Calculated properties

We ran r²SCAN on monoclinic Al₂O₄Sr and found that its crystallographic density Dx is 3.56 g/cm³, its energy relative to the most stable decomposition products is -7 meV/atom and its crystal binding energy relative to isolated atoms is 6.23 eV atom⁻¹.
When a-(SiO₂)₀.₉₀₁(Al₂O₃)₀.₀₉₉ is calculated with r²SCAN+rVV10 (remark: a learned potential made the glass), the mass density ρm is 2.28 g/cm³.
When KAg₂In₃ intermetallic (Cmcm, #63) is calculated with r²SCAN, the crystallographic density Dx is 6.34 g/cm³, the energy relative to the most stable decomposition products is 22 meV/atom, the crystal binding energy relative to isolated atoms is 2.45 eV atom⁻¹ and the density of states at the Fermi energy is 0.42 per eV per atom.
We ran r²SCAN on lanthanum scandium nitride (LaSc₂N₃) (P-3, #147) and found that its crystallographic density Dx is 5.31 g/cm³, its energy relative to the most stable decomposition products is 108 meV/atom, its crystal binding energy relative to isolated atoms is 6.25 eV atom⁻¹ and its density of states at the Fermi energy is 0.03 per eV per atom.
We ran r²SCAN on Sc₂Pd₃ intermetallic (Cmcm, #63) and found that its crystallographic density Dx is 7.94 g/cm³, its energy relative to the most stable decomposition products is 32 meV/atom, its crystal binding energy relative to isolated atoms is 4.96 eV atom⁻¹ and its density of states at the Fermi energy is 0.52 per eV per atom.
When a-(La₂O₃)₀.₂₉₇(Nb₂O₅)₀.₂₆₆(HfO₂)₀.₄₃₈ is calculated with r²SCAN+rVV10 (remark: a learned potential made the glass), the mass density ρm is 6.52 g/cm³.
When LaPdZnGa₂ intermetallic (I-4m2, #119) is calculated with r²SCAN, the crystallographic density Dx is 7.62 g/cm³.
When copper zinc fluoride (CuZn₂F₆) (P4₂/mnm, #136) is calculated with r²SCAN (remark: elastically unstable), the crystallographic density Dx is 5.00 g/cm³.